DFT results

According to r2SCAN, trigonal Ba1 O6 Pt1 Ru1 (space group P-31m) has a unit cell volume of 271.2 Å³, a number of atoms in the cell of 18 and a volume per atom of 15.07 Å³.
According to CHGNet 0.3.0 (machine-learned potential), Cu3Au-type TaIr3 has a unit cell volume of 60.59 Å³ and a number of atoms in the cell of 4.
At the MEAM (force field) level, tetragonal Co1 Fe2 Ni1 (space group P4/mmm) shows a unit cell volume (4 atoms) of 46.23 Å³ and a volume per atom of 11.56 Å³.
According to r2SCAN, CaCuN (space group P42/mmc) has a unit cell volume of 90.66 Å³ and a number of atoms in the cell of 6.